Calculated properties

Compound; Space group; Case; Method; Volume [Å³/atom]
GeSiC2; P-4m2; -1% uniaxial strain parallel to [001]; vdW-DF-cx; 11.3